DFT results

According to r²SCAN, trithorium tetranitride (space group R3̄m) has a phonon cut-off frequency ν_max of 645 cm-1, a highest long-wavelength LO phonon frequency ωLO of 627 cm-1, a ⟨ωph⟩ of 271 cm-1, a Debye characteristic temperature from the first moment of the phonon spectrum of 520 K, a maximum phonon gap of 0 cm-1 and an E_ZPE of 50.5 meV per atom.
At the HSE level, Al₂CuS₄ (space group P4̄2m) shows a theoretical single-spin-channel band gap of 4.00 eV.
At the r2SCAN+rVV10 level, AmBrI (space group Pnma) shows a magnitude of the Br quadrupole coupling constant of 42.6 MHz and a highest nuclear quadrupole resonance frequency of bromine of 21.5 MHz.
According to r²SCAN, a (101) slab of CoSnTm (space group Pnma) (outermost layer TmSn, subsurface Tm) has a workfunction of 3.51 eV.
At the r²SCAN level, GaBr2I (space group P63/mmc) shows an atomic volume of 40.5 Å³ per atom.
According to optB86b-vdW, AgCuMoPd₅ (space group Fmm2) has an electronic DOS in a window of about ±0.4 eV centered on the Fermi energy of 0.774 states/eV per atom.
According to r²SCAN, AlC₂GaMn₄ (space group P6̄m2) has a ħω_p of 2.61 eV, a root mean square (RMS) electron velocity on the Fermi surface of 2.84 ×10⁵ m/s, a λ × ρ0 of 23.1 ×10⁻¹⁶ Ω m², a minimum unscreened plasma frequency of 1.95 eV, a maximum plasma frequency of 2.88 eV and a product of bulk resistivity and mean free path (ρ0λ) along the optimal axis of 21.2 ×10⁻¹⁶ Ω m².
At the r2SCAN+D3(BJ) level, Ge₂S₇Se₃Sn₃ (space group P3m1) shows a lowest zone-centre optic mode frequency (negative when imaginary) of 14.40 cm-1.
According to r²SCAN, Al₃MnRh₄ (space group Pmmm) has a real permittivity ε′ at 633 nm of 2.7 and an imaginary permittivity ε″ at 633 nm of 19.
At the r²SCAN level, a (101) slab of scheelite-type silver pertechnetate (space group I4₁/a) (outermost layer Ag, subsurface O, from the bulk band edges) shows a surface electron affinity (EA) of 5.00 eV.
According to r²SCAN, Al₂CuIr₂MnTi₂ (space group P4̄m2) has a real permittivity ε′ at 633 nm of 17 and an imaginary permittivity ε″ at 633 nm of 21.
According to GGA-PBEsol, AuMn₆NiTa₄ (space group P3̄m1) has an incompressibility of 269 GPa.
According to r²SCAN, CaO₁₂Pt₂Sr₇ (space group R32) (remark: signs depend on the cell's orientation) has a SHG coefficient d11 of 0.46 pm/V.
According to r²SCAN, Ni₂Si₃Y₂ (space group Cmcm) has a ħω_p of 2.27 eV, a root mean square (RMS) electron velocity on the Fermi surface of 2.64 ×10⁵ m/s, a λ × ρ0 of 30.0 ×10⁻¹⁶ Ω m², a minimum unscreened plasma frequency of 1.82 eV, a maximum plasma frequency of 2.77 eV and a product of bulk resistivity and mean free path (ρ0λ) along the optimal axis of 22.2 ×10⁻¹⁶ Ω m².
At the HSE level, interstitial S in 4H-SnS2 (space group P63mc) (remark: further charges may be stable) shows a transition level ε(4+/3+) measured from the VBM of 0.65 eV, a transition level ε(4+/3+) measured down from the CBM of 1.50 eV, a transition level ε(3+/2+) measured from the VBM of 0.70 eV, a transition level ε(3+/2+) measured down from the CBM of 1.45 eV, a transition level ε(2+/0) measured from the VBM of 1.13 eV and a transition level ε(2+/0) measured down from the CBM of 1.02 eV.
According to r²SCAN, Pt3Ag (space group P4/mmm) has a reflectivity (450 nm) of 64 %, a reflectivity (550 nm) of 70 %, a reflectivity (633 nm) of 73 % and a reflectivity (650 nm) of 73 %.
At the r2SCAN+rVV10 level, BaGa2Se2S2 (space group Cccm) shows an occupied Se 4p band centre relative to the VBM of -1.70 eV, a number of electrons in occupied 3p states per S atom of 4.8 and an occupied S 3p band centre relative to the VBM of -1.97 eV.
According to r2SCAN with HSE06 band edges, a N dopant on an O site (N_O) in tausonite (strontium titanium oxide) (remark: The perfect crystal gains by a distortion that a defect or a carrier set off in another calculation, so it is probably unstable at 0 K, and these numbers are for the undistorted form) has a ZPL position for electron capture by a center of charge 0 of 1.92 eV, a reorganization energy for electron capture by the q = 0 defect of 1.06 eV, an average phonon energy for electron capture in charge state 0 of 62 meV, a Huang–Rhys factor (lower bound) for electron capture in the 0 charge state of 17.0, a classical electron capture barrier ΔEb (initial charge 0) of 0.18 eV and a photoluminescence peak energy for radiative recombination of a conduction-band electron with the defect in charge state 0 of 0.86 eV.
At the r²SCAN level, Cu₄SSe₇Sn₂Zn₂ (space group P1) (P = 4.5 GPa) (remark: without LO-TO splitting) shows a highest phonon wavenumber at q = 0 (without LO–TO splitting) of 336 cm-1.
According to r2SCAN+rVV10, ClI₂In₃ (space group I4/mmm) has a heat of formation of -0.59 eV per atom.
According to r²SCAN, Al₁₀Ni₂Y (space group Cmcm) has a shortest Ni–Al distance of 2.52 Å, a shortest Al–Al bond length of 2.60 Å and a shortest Y–Al distance of 3.12 Å.
At the r²SCAN level, H at an interstitial site (Hᵢ) in Mg₁₇Y₉ (space group Cmmm) shows a total magnetic moment of the cell with one extra H atom relative to the pristine cell of -0.83 μ_B.
According to r²SCAN, a (0001) slab of N₂STi₂ (space group P6₃/mmc) (outermost layer half a layer of S, subsurface Ti) has a surface energy per unit area of 0.77 J m⁻².
At the r²SCAN level, beta-Cl₃NY₂ (under uniaxial strain of +1.2% in the [010] direction) shows a direction-averaged hole mass mh (harmonic mean) of 2.633 m0, a strain energy per atom of 0.832 meV per atom and a uniaxial stress (tension positive) of 1.038 GPa.